Calculated properties

[r²SCAN] Ta2Co2AlSb (I-42d): largest shear thickness coupling k2 = 1.8 %, largest clamped film e31f = 0.80 C/m², largest harvesting figure = 2.4 GPa
[r²SCAN] Ti6CoZn (I4/mmm): mean Bader charge (Ti) = 0.42 e, mean Bader charge (Co) = -1.33 e, mean Bader charge (Zn) = -1.16 e
[r²SCAN] Mg2PtGe (P21/m): volume = 17.9 Å³/atom
[r²SCAN] Y2FePt3Ge4 (P-4m2): field gradient Vzz (Y) = 3.86 ×10²¹ V/m², field gradient's asymmetry (Y) = 0.20, field gradient Vzz (Fe) = -2.98 ×10²¹ V/m², field gradient's asymmetry (Fe) = 0.59
[r2SCAN+U shifted to the HSE06 gap] Na4LiCoF8 (Cmmm): refractive index at long wavelengths = 1.38, electronic permittivity = 1.91, refractive index at 589 nm = 1.40, birefringence at long wavelengths = 0.035, birefringence at 589 nm = 0.040, Abbe number = 37
[r2SCAN+U+rVV10] Al2TiI4Br4 (C2/m): electron density of states mass = 11 m_e, effective density of conduction states at 300 K = 9.1e+20 per cm³, distance to the next conduction band of its spin = 0.31 eV, hole mass = 21 m_e, hole density of states mass = 11 m_e, effective density of valence states at 300 K = 8.6e+20 per cm³
[HSE] Cu3Sb0.375As0.625S4 (I-42m), random solid solution: computed band gap with spin-orbit coupling = 0.60 eV, computed least direct gap = 0.69 eV, computed gap bowing = 0.06 eV
[r2SCAN+rVV10] Ca3V2O8 (100) deposited on FeSe2 (001): work of separation = 1.23 J/m², shortest distance across = 1.91 Å, interface dipole = -1.17 eV
[HSE] BaPdLiGa (R3m), lattice parameters set to BaPdCuGa values: density of states within about 0.2 eV of the Fermi level = 0.681 states/eV per atom, mean Fermi velocity = 3.758 10⁵ m/s
[r2SCAN+SOC] TiZrSb (I4mm): density of states within about 0.2 eV of the Fermi level = 0.996 states/eV per atom, mean Fermi velocity = 2.338 10⁵ m/s
[r²SCAN] Sr4Ni3AuIn4 (Pm): density = 6.787 g/cm³, mean distance to the nearest neighbour = 2.874 Å, lattice constant a = 7.549 Å, lattice constant b = 4.537 Å, lattice constant c = 8.450 Å, β of the conventional cell = 91.11 °
[r2SCAN+rVV10] Ag4SnTe5 (I4/m): volume = 25.4 Å³/atom